Calculated properties

Calculations on GaAl2BAs4 (P3m1) with r2SCAN-L yield a unit-cell volume (8 atoms) of 165.3 Å³. Calculations on RhCu5 (P4/mmm) with PET-MAD-S 1.6 (machine-learned potential) yield a unit-cell volume of 71.62 Å³, a number of formula units Z of 1 and a volume per atom of 11.94 Å³. With DFT-PBEsol, we obtain for rubidium (Im-3m) a unit-cell volume (2 atoms) of 170.5 Å³. With PET-OMat-S (machine-learned potential), we obtain for PbCaFeTaO6 (F-43m) a unit-cell volume of 495.6 Å³ and a number of atoms in the cell of 40.